1. Rb2AgH3 in Fmmm: r2SCAN+rVV10 a-axis hole effective mass 1.6 m_e, hole effective mass along the b axis 2.1 m_e, hole effective mass along the c axis 5.5 m_e
2. triclinic Tl₂FePuO₈ (thallium iron plutonium oxide) in #2: r2SCAN shifted to the HSE06 gap refractive index at 589 nm for light polarized at 43° to a 2.26, RI at 589 nm (21° from the c axis) 2.86, refractive index at 589 nm in a direction 46° from the b axis 3.16
3. monoclinic Zn₂TcBr₈ (zinc technetium bromide) in #12: r2SCAN+rVV10 shifted to the HSE06 gap n(0) 2.23, high-frequency dielectric constant 4.95, index of refraction at 589 nm 2.60, long-wavelength refractive-index anisotropy 0.166, refractive-index anisotropy at 589 nm 0.305, direct absorption edge (α = 1 μm⁻¹) 2.16 eV
4. LaP3O9 in C2221: DFT-r2SCAN (remark: signs depend on the cell's orientation) electronic part of the linear electro-optic coefficient r63 0.24 pm/V, electronic part of the linear electro-optic coefficient r41 0.26 pm/V, electronic part of the linear electro-optic coefficient r52 0.26 pm/V
5. trigonal intermetallic Ba₂Pd₄GaSn in #164: DFT-r2SCAN stiffness matrix element C11 115 GPa, stiffness matrix element C12 58.9 GPa, stiffness matrix element C13 30.7 GPa, stiffness matrix element C33 81.4 GPa, stiffness matrix element C44 12.1 GPa, stiffness matrix element C14 0.2 GPa
6. triclinic Ni(UO₂)₂(AsO₄)₂·12H₂O in #2: r2SCAN+U+rVV10 E_hull 0.0 meV atom⁻¹, density 3.37 g/cm^3, E_form (SOC) -1.490 eV per atom
7. trigonal CuMgF₆ (copper magnesium fluoride) in #149: DFT-HSE06 theoretical band-gap energy 1.71 eV
8. Cmcm Gd3NbO7(010) on Cmcm La3TaO7(100): r2SCAN+rVV10 with HSE06 band edges (remark: 4f levels left out) VBM of Gd₃NbO₇ relative to La₃TaO₇ 0.0630 eV, CBM of Gd₃NbO₇ relative to La₃TaO₇ -0.605 eV
9. n = 2 Ruddlesden–Popper Sr₃Ti₂O₇: DFT-HSE06 theoretical minimum vertical gap between the valence and conduction bands 3.74 eV, theoretical Eg (with SOC) 3.46 eV; vs measured: band gap = 3.2 eV (layered perovskite)
10. orthorhombic intermetallic Nb₂Au in #69: DFT-r2SCAN stiffness matrix element C11 204 GPa, stiffness matrix element C12 158 GPa, stiffness matrix element C13 163 GPa, stiffness matrix element C22 238 GPa, stiffness matrix element C23 125 GPa, stiffness matrix element C33 298 GPa
11. tetragonal Rb₂Li₂TiS₄ (rubidium lithium titanium sulfide) in #132: r2SCAN+rVV10 shifted to the HSE06 gap direct absorption edge (α = 1 μm⁻¹) 3.70 eV, theoretical E_onset − Eg 0.38 eV, direct absorption edge (α = 10 μm⁻¹) 3.89 eV, α at 589 nm (direct transitions only) 0.00 per μm, photovoltaic efficiency limit of a 0.5 μm film from direct optical transitions 0.6 %
12. tetragonal CaPtSi₃ (calcium platinum silicide) in #107: DFT-r2SCAN (remark: without LO-TO splitting) highest Γ-point phonon frequency 400 cm⁻¹